Compound & Symmetry & Functional & Orbital moments (spins along c, Cr) [μB] \\
\hline
tetragonal Pd3CrTi4 & P4/mmm & r2SCAN+SOC & -0.012 \\